ZnBa<sub>2</sub>TeO<sub>6</sub> in R-3m, No. 166 / DFT-HSE06 / net moment 0.00 μB/formula unit
VCaBO<sub>4</sub> in Ccc2, No. 37 / DFT-r2SCAN (remark: another spin order may be lower) / net moment 2.00 μB/formula unit
Na8PdBi7Sb2 in P4/mmm / DFT-r2SCAN / net moment 0.00 μB/formula unit
H6NiO3F3 in R3m / HSE03 (remark: another spin order may be lower) / net moment 1.00 μB/formula unit
W2CoGa in Fm-3m / PW91 (remark: another spin order may be lower) / net moment 1.16 μB/formula unit
orthorhombic beryllium silicon nitride / r²SCAN+rVV10 / net moment 0.00 μB/formula unit
MgVCo4Ga2 in P4/mmm / OFR2 (remark: another spin order may be lower) / net moment 1.22 μB/formula unit
Cs<sub>3</sub>SbS<sub>3</sub> in P2<sub>1</sub>3, No. 198 / r²SCAN+rVV10 / net moment 0.00 μB/formula unit
SnCsF<sub>5</sub> in C2/m, No. 12 / DFT-r2SCAN / net moment 0.00 μB/formula unit
Ni<sub>5</sub>Pd<sub>4</sub>Fe<sub>2</sub>Mn in Pmm2, No. 25 / TPSS (remark: another spin order may be lower) / net moment 14.25 μB/formula unit
NiSc8In22TcS48 in R3 / DFT-r2SCAN (remark: the magnetic order is undecided) / net moment 0.00 μB/formula unit
LaPbO<sub>2</sub>Br in Cmcm, No. 63 / r²SCAN+rVV10 / net moment 0.00 μB/formula unit
α-zinc metaphosphate / DFT-HSE06 / net moment 0.00 μB/formula unit
U<sub>2</sub>N<sub>2</sub>S in P-3m1, No. 164 / DFT-PBEsol (remark: doubtful; other calculations of this phase find no net moment) / net moment 2.32 μB/formula unit
CuLi<sub>3</sub>S<sub>2</sub> in P-4m2, No. 115 / DFT-HSE06 / net moment 0.00 μB/formula unit
Ge<sub>3</sub>Sb<sub>2</sub>O<sub>9</sub> in P6<sub>3</sub>/m, No. 176 / HSEsol / net moment 0.00 μB/formula unit
AcRa<sub>2</sub>SbO<sub>6</sub> in R-3, No. 148 / DFT-HSE06 / net moment 0.00 μB/formula unit
Co<sub>2</sub>Hf in Fd-3m, No. 227 / DFT-PBEsol (remark: doubtful) / net moment 0.42 μB/formula unit
Ga<sub>11</sub>ZnFe<sub>4</sub> in P2/m, No. 10 / DFT-r2SCAN / net moment 0.00 μB/formula unit
CrCoSi in Pnma / DFT-r2SCAN / net moment 0.00 μB/formula unit
CrInTeO<sub>6</sub> in P-31c, No. 163 / r²SCAN+U / net moment 0.00 μB/formula unit
MgAgAs-type PdErSb / HSE03 (remark: other calculations of this phase find no net moment) / net moment 3.00 μB/formula unit
La<sub>3</sub>CSb in Cmmm, No. 65 / DFT-r2SCAN (remark: the magnetic order is undecided) / net moment 0.43 μB/formula unit
BiRh<sub>2</sub>Y<sub>5</sub> in I4/mcm, No. 140 / DFT-r2SCAN (remark: the magnetic order is undecided) / net moment 0.42 μB/formula unit
CuPd<sub>2</sub>Ni<sub>8</sub> in P-1, No. 2 / DFT-r2SCAN / net moment 6.48 μB/formula unit
cubic cadmium peroxide in Pa-3, No. 205 / HSEsol / net moment 0.00 μB/formula unit
Co<sub>7</sub>W<sub>6</sub> mu phase / DFT-r2SCAN / net moment 5.92 μB/formula unit
CuPdCoFe in Pmmm, No. 47 / DFT-PBEsol (remark: another spin order may be lower) / net moment 4.89 μB/formula unit
KMg2Cd2As3 in R-3m / DFT-r2SCAN / net moment 0.00 μB/formula unit
GaFe<sub>3</sub>Nb<sub>2</sub> in P6<sub>3</sub>/mmc, No. 194 / DFT-r2SCAN / net moment 0.00 μB/formula unit
diiron boride in I4/mcm, No. 140 / DFT-r2SCAN / net moment 4.55 μB/formula unit
FeMnGe<sub>2</sub> in P2<sub>1</sub>, No. 4 / DFT-r2SCAN / net moment 4.74 μB/formula unit